First-principles data

Task: estimate the DFT-PBE result for LuCoMnO4 (R3m).
Answer: unit cell volume (hexagonal axes) 255.2 Å³ and number of formula units Z 3

Task: estimate the DFT-HSE06 result for Hf3TiSi4O16 (P-4m2).
Answer: unit cell volume (24 atoms) 252.2 Å³ and volume per atom 10.51 Å³

Task: estimate the DFT-PBEsol result for Na2GeS3 (#36).
Answer: unit cell volume (Z = 4) 594.2 Å³

Task: estimate the optPBE-vdW result for LaMgZn2 (Amm2).
Answer: unit cell volume 191.9 Å³, number of atoms in the cell 8 and volume per atom 23.99 Å³

Q: What does DFT-r2SCAN give for Sc6SeS5 (#12)?
A: The unit cell volume (24 atoms) is 435.1 Å³.

Q: What does DFT-PBEsol give for BiMg2PO6 (#63)?
A: The unit cell volume (Z = 4) is 491.9 Å³ and the volume per atom is 12.30 Å³.

Q: What does DFT-r2SCAN give for Ba2SbNbTe6 (#164)?
A: The unit cell volume is 369.9 Å³ and the number of atoms in the cell is 10.

Q: What does HSE06+D3 give for MgGeI2Br2 (#166)?
A: The unit cell volume (hexagonal axes, Z = 3) is 549.2 Å³.

Task: estimate the r2SCAN+rVV10 result for InCaBr3 (#63).
Answer: unit cell volume (Z = 4) 634.0 Å³

Task: estimate the DFT-PBEsol result for Sc3SiS2 (#71).
Answer: unit cell volume 215.6 Å³, number of atoms in the cell 12 and volume per atom 17.96 Å³

Task: estimate the r2SCAN+rVV10 result for Bi2Ba4O (#107).
Answer: unit cell volume 519.1 Å³ and number of formula units Z 2

Q: What does DFT-PBEsol give for Au4TiBa3 (#217)?
A: The unit cell volume is 436.2 Å³ and the number of formula units Z is 2.

Task: estimate the PET-OMat-S (machine-learned potential) result for RuRh2 (P-3m1).
Answer: unit cell volume 41.86 Å³, number of atoms in the cell 3 and volume per atom 13.95 Å³

Task: estimate the DFT-r2SCAN result for LaY2Mg2 (Cmcm).
Answer: unit cell volume (20 atoms) 605.4 Å³

Task: estimate the DFT-PBEsol result for CsLiBr2 (P4/nmm).
Answer: unit cell volume (8 atoms) 257.7 Å³

Q: What does DFT-PBE give for L12 In3Sc?
A: The unit cell volume (4 atoms) is 93.59 Å³ and the volume per atom is 23.40 Å³.